{"formula": "MgNi3", "sg": "P63/mmc", "xc": "CHGNet 0.3.0 (machine-learned potential)", "cell volume V [Å³]": 97.51, "number of formula units Z": 2}
{"formula": "CaO", "sg": "P63/mmc", "xc": "r2SCAN+rVV10", "unit cell volume (4 atoms) [Å³]": 64.92, "volume per atom [Å³]": 16.23}